Computed values

* ZnGe4Te5 (P3m1), carriers: electrons: PBEsol, with HSE06's band energies (remark: not converged) μe (best axis, full e–ph matrix elements) 270 cm2/V·s, in-plane (basal) mobility of electrons in a uniaxial crystal 270 cm2/V·s